## Fe$_4$IrAl$_5$ [P4/mmm], biaxial ε$_∥$ = +0.8%, (001) plane
DFT-PBEsol results
strain perpendicular to the (001) plane: -0.739 %

## NbW$_8$ [I4/mmm], biaxial ε$_∥$ = -3%, (001) plane
DFT-r2SCAN results
strain perpendicular to the (001) plane: 2.465 %